Calculated properties

We ran mBEEF on orthorhombic MnPd₅ (Cmmm, no. 65) and found that its unit cell volume (12 atoms) is 176.9 Å³ and its volume per atom is 14.74 Å³.

When orthorhombic Ni₂Si₃Zr₃ (Cmcm, no. 63) is calculated with DFT-r2SCAN, the unit cell volume is 497.9 Å³, the number of atoms in the cell is 32 and the volume per atom is 15.56 Å³.